Computed values

Compound, Symmetry, Method, Result
tetragonal CuHfSi, "P4/nmm, tetragonal", DFT (r2SCAN), interband ε_2 at 0.5 eV 16; interband ε_2 at 0.75 eV 23; interband ε_2 at 1 eV 15; interband ε_2 at 1.25 eV 15; interband ε_2 at 1.5 eV 14; interband ε_2 at 2 eV 15
monoclinic GaLi3Zn, "P21/m, monoclinic", DFT (r2SCAN), interband ε_2 at 0.5 eV 28; interband ε_2 at 0.75 eV 33; interband ε_2 at 1 eV 26; interband ε_2 at 1.25 eV 17; interband ε_2 at 1.5 eV 11; interband ε_2 at 2 eV 8.6
hexagonal Ir6LaSn4, "P-6m2, hexagonal", DFT (r2SCAN), interband ε_2 at 0.5 eV 32; interband ε_2 at 0.75 eV 38; interband ε_2 at 1 eV 32; interband ε_2 at 1.25 eV 25; interband ε_2 at 1.5 eV 26; interband ε_2 at 2 eV 22
rhombohedral La8P3STe4, "R-3m, rhombohedral", r2SCAN+rVV10, interband ε_2 at 3 eV 5.4; interband ε_2 at 5 eV 8.3
rhombohedral Ba2Cu3, "R-3m, rhombohedral", DFT (r2SCAN), interband ε_2 at 3 eV 9.4; interband ε_2 at 5 eV 3.0
monoclinic ordered Sr0.5Ca1.5Pd, "C2/m, monoclinic", r2SCAN+rVV10, interband ε_2 at 3 eV 4.4; interband ε_2 at 5 eV 2.8
monoclinic Ge2Pd2Pt3, "C2/m, monoclinic", DFT (r2SCAN), interband ε_2 at 0.5 eV 58; interband ε_2 at 0.75 eV 34; interband ε_2 at 1 eV 25; interband ε_2 at 1.25 eV 25; interband ε_2 at 1.5 eV 21; interband ε_2 at 2 eV 16
hexagonal Au6LaSr2, "P6/mmm, hexagonal", DFT (r2SCAN), interband ε_2 at 3 eV 6.3; interband ε_2 at 5 eV 5.3
Ti3InC2, P63/mmc, DFT (r2SCAN), interband ε_2 at 3 eV 14; interband ε_2 at 5 eV 11
tetragonal BGeSe4, "I41/a, tetragonal", r2SCAN+rVV10, interband ε_2 at 3 eV 1.9; interband ε_2 at 5 eV 6.3
orthorhombic Au2In3PtScY2, "Amm2, orthorhombic", DFT (r2SCAN), interband ε_2 at 0.5 eV 17; interband ε_2 at 0.75 eV 18; interband ε_2 at 1 eV 32; interband ε_2 at 1.25 eV 24; interband ε_2 at 1.5 eV 24; interband ε_2 at 2 eV 21
orthorhombic Co2RuZr6, "Immm, orthorhombic", DFT (r2SCAN), interband ε_2 at 0.5 eV 65; interband ε_2 at 0.75 eV 48; interband ε_2 at 1 eV 40; interband ε_2 at 1.25 eV 38; interband ε_2 at 1.5 eV 34; interband ε_2 at 2 eV 30
tetragonal Ag3CuZn4, "P4/mmm, tetragonal", DFT (r2SCAN), interband ε_2 at 0.5 eV 56; interband ε_2 at 0.75 eV 17; interband ε_2 at 1 eV 5.5; interband ε_2 at 1.25 eV 2.4; interband ε_2 at 1.5 eV 1.4; interband ε_2 at 2 eV 5.4
Pd5Zn, R32, DFT (r2SCAN), interband ε_2 at 0.5 eV 88; interband ε_2 at 0.75 eV 52; interband ε_2 at 1 eV 36; interband ε_2 at 1.25 eV 31; interband ε_2 at 1.5 eV 27; interband ε_2 at 2 eV 20
orthorhombic AsBaPt3, "Cmcm, orthorhombic", DFT (r2SCAN), interband ε_2 at 3 eV 14; interband ε_2 at 5 eV 6.2
rhombohedral LaScZn17, "R3m, rhombohedral", DFT (r2SCAN), interband ε_2 at 0.5 eV 91; interband ε_2 at 0.75 eV 65; interband ε_2 at 1 eV 43; interband ε_2 at 1.25 eV 33; interband ε_2 at 1.5 eV 34; interband ε_2 at 2 eV 34